First-principles data

## Ba₂In₂Bi₃ (Cmcm)
DFT (r2SCAN) results
unit cell volume (28 atoms): 1031 Å³
volume per atom: 36.82 Å³

## BaMg₃Ga₂Ge₂O₁₀Cl₂ (P1̄)
hybrid DFT (HSE06) results
unit cell volume: 559.2 Å³
number of formula units Z: 2
volume per atom: 13.98 Å³

## LuNi4P2 (P42/mnm)
DFT (r2SCAN) results
unit cell volume: 173.3 Å³
number of formula units Z: 2

## PNO (P4̄)
DFT (r2SCAN) results
volume of the unit cell: 149.4 Å³
number of atoms in the cell: 12